Computed values

Within r2SCAN+rVV10 with HSE06 band edges, MgAl2Se4 on ZrSe3 is found to have a ΔE$_{c}$ (MgAl$_{2}$Se$_{4}$ relative to ZrSe$_{3}$) of 1.31 eV.

Within r2SCAN+rVV10 with HSE06 band edges, a WSeTe/MoTeSe heterobilayer is found to have a ΔE$_{c}$ (WSeTe relative to MoTeSe) of 0.914 eV.

a MoSe$_{2}$/HfSe$_{2}$ heterobilayer was studied in r2SCAN+rVV10 with HSE06 band edges, where its ΔE$_{c}$ (MoSe$_{2}$ relative to HfSe$_{2}$) equals 0.907 eV.

a HfS$_{2}$/Mo$_{0.75}$W$_{0.25}$Se$_{2}$ heterobilayer was studied in r2SCAN+rVV10 with HSE06 band edges, where its ΔE$_{c}$ (HfS$_{2}$ relative to Mo$_{0.75}$W$_{0.25}$Se$_{2}$) equals -1.08 eV.

Within r2SCAN+rVV10 with HSE06 band edges, a MgAl$_{2}$Se$_{4}$/GaS heterobilayer is found to have a ΔE$_{c}$ (MgAl$_{2}$Se$_{4}$ relative to GaS) of 0.262 eV.

a MoSeS/ZrSe$_{2}$ heterobilayer was studied in r2SCAN+rVV10 with HSE06 band edges, where its ΔE$_{c}$ (MoSeS relative to ZrSe$_{2}$) equals 0.544 eV.

a SnSe$_{2}$/Mo$_{0.5}$W$_{0.5}$Te$_{2}$ heterobilayer was studied in r2SCAN+rVV10 with HSE06 band edges (remark: unreliable, as it has next to no gap), where its ΔE$_{c}$ (SnSe$_{2}$ relative to Mo$_{0.5}$W$_{0.5}$Te$_{2}$) equals -1.08 eV.

Within r2SCAN+rVV10 with HSE06 band edges, a WSe$_{2}$/SbI$_{3}$ heterobilayer is found to have a ΔE$_{c}$ (WSe$_{2}$ relative to SbI$_{3}$) of 0.508 eV.

a WSe$_{2}$/MoSe$_{2}$ heterobilayer was studied in r2SCAN+rVV10 with HSE06 band edges, where its ΔE$_{c}$ (WSe$_{2}$ relative to MoSe$_{2}$) equals 0.276 eV.

SnO on BiITe was studied in r2SCAN+rVV10 with HSE06 band edges, where its ΔE$_{c}$ (SnO relative to BiITe) equals 2.42 eV.

a MgI$_{2}$/In2Se3-tet heterobilayer was studied in r2SCAN+rVV10 with HSE06 band edges, where its ΔE$_{c}$ (MgI$_{2}$ relative to In$_{2}$Se$_{3}$-tet) equals 1.48 eV.

a MoS$_{2}$/ZrS$_{2}$ heterobilayer was studied in r2SCAN+rVV10 with HSE06 band edges, where its ΔE$_{c}$ (MoS$_{2}$ relative to ZrS$_{2}$) equals 0.838 eV.

Within r2SCAN+rVV10 with HSE06 band edges, a MoSTe/MoSe$_{2}$ heterobilayer is found to have a ΔE$_{c}$ (MoSTe relative to MoSe$_{2}$) of 0.483 eV.

In2Se3-tet on MoSi2N4 was studied in r2SCAN+rVV10 with HSE06 band edges, where its ΔE$_{c}$ (In$_{2}$Se$_{3}$-tet relative to MoSi$_{2}$N$_{4}$) equals -0.390 eV.

a PdS$_{2}$/MoSSe heterobilayer was studied in r2SCAN+rVV10 with HSE06 band edges, where its ΔE$_{c}$ (PdS$_{2}$ relative to MoSSe) equals -0.338 eV.

a Mo$_{0.5}$W$_{0.5}$Te$_{2}$/ZrS$_{2}$ heterobilayer was studied in r2SCAN+rVV10 with HSE06 band edges (remark: unreliable, as it has next to no gap), where its ΔE$_{c}$ (Mo$_{0.5}$W$_{0.5}$Te$_{2}$ relative to ZrS$_{2}$) equals 1.176 eV.